Computed values

| Compound | Space group | System | Functional | Result |
|---|---|---|---|---|
| Ag-Cu-Al compound AgCuAl$_6$ | Fm$\bar{3}$m, No. 225 | - | PBEsol | lowest zone-center optical phonon frequency (negative if imaginary) 71.50 cm⁻¹; mean linear expansion coefficient α at 300 K 23.54 ppm/°C; mean Gruneisen parameter ⟨γ⟩ (300 K) 2.707; isobaric heat capacity at 300 K 198.00 J/(mol K); third-law entropy at 298.15 K 268.32 J/(mol K) |
| Pt-Cu-Zn compound Pt$_2$CuZn$_3$ | P$\bar{3}$m1, No. 164 | - | r²SCAN | formation energy relative to the convex hull 30 meV atom⁻¹; cohesive energy 3.73 eV atom⁻¹; N(E$_F$) 0.31 per eV per atom; γ$_{bare}$ 4.32 mJ/(mol K²); volumetric mass density 13.13 g cm⁻³; formation energy with SOC -0.423 eV atom⁻¹ |
| Ti-Zn compound Ti$_3$Zn$_2$ | I4/mmm, No. 139 | - | r²SCAN | formation energy relative to the convex hull 3 meV atom⁻¹; cohesive energy 3.61 eV atom⁻¹; N(E$_F$) 0.77 per eV per atom; γ$_{bare}$ 9.00 mJ/(mol K²); volumetric mass density 5.78 g cm⁻³ |
| Dy2Al3Si2 | C2/m | - | r²SCAN | formation energy relative to the convex hull 0.0 meV atom⁻¹; N(E$_F$) 0.27 per eV per atom; γ$_{bare}$ 4.48 mJ/(mol K²); volumetric mass density 5.81 g cm⁻³ |
| Ti-Mo-Pt compound Ti$_2$MoPt | Fm$\bar{3}$m, No. 225 | - | PET-OMAD-S (machine-learned potential) | lowest zone-center optical phonon frequency (negative if imaginary) 173.1 cm⁻¹; mean linear expansion coefficient α at 300 K 8.407 ppm/°C; mean Gruneisen parameter ⟨γ⟩ (300 K) 1.853; isobaric heat capacity at 300 K 94.00 J/(mol K); third-law entropy at 298.15 K 119.56 J/(mol K) |
| Mg-Sc-Ti-Co compound MgScTi$_4$Co$_6$ | I4/mmm, No. 139 | at 5 GPa | PBEsol+DMFT | electronic specific heat coefficient 37.33 mJ/(mol K²) |
| gallium vanadium oxide GaVO$_4$ | R3c, No. 161 | - | a learned potential, harmonic, on a structure that the potential relaxed and DFT didn't | MLIP ratio of the top to the bottom of the first phonon gap (1 if gapless) 1.07; E$_{ZP}$ (ML potential) 76.2 meV atom⁻¹; MLIP vibrational entropy S$_{vib}$ at 298 K 126.0 J/(mol K) |
| Co-Cu compound CoCu$_5$ | P2/m, No. 10 | - | PBEsol+DMFT | electronic specific heat coefficient 32.370 mJ/(mol K²) |
| manganese cobalt indium carbide MnCo$_2$InC | P4/mmm, No. 123 | - | r²SCAN | formation energy relative to the convex hull 140 meV atom⁻¹; cohesive energy 4.49 eV atom⁻¹; N(E$_F$) 0.38 per eV per atom; γ$_{bare}$ 4.45 mJ/(mol K²); volumetric mass density 8.24 g cm⁻³ |
| Ba-Ca-Mg compound BaCa$_7$Mg$_5$ | Imm2, No. 44 | - | r²SCAN | formation energy relative to the convex hull 44 meV atom⁻¹; cohesive energy 1.97 eV atom⁻¹; N(E$_F$) 0.92 per eV per atom; γ$_{bare}$ 28.2 mJ/(mol K²); volumetric mass density 1.91 g cm⁻³ |
| Rh-Pt-Zn-Ga compound Rh$_4$PtZn$_2$Ga | P4/mmm, No. 123 | - | r²SCAN | formation energy relative to the convex hull 107 meV atom⁻¹; cohesive energy 4.54 eV atom⁻¹; N(E$_F$) 0.90 per eV per atom; γ$_{bare}$ 16.96 mJ/(mol K²); volumetric mass density 12.17 g cm⁻³; formation energy with SOC -0.391 eV atom⁻¹ |
| La-Mg-Al compound La$_2$Mg$_{15}$Al$_2$ | R$\bar{3}$m, No. 166 | - | r²SCAN | formation energy relative to the convex hull 43 meV atom⁻¹; cohesive energy 2.23 eV atom⁻¹; N(E$_F$) 0.28 per eV per atom; γ$_{bare}$ 12.3 mJ/(mol K²); volumetric mass density 2.56 g cm⁻³ |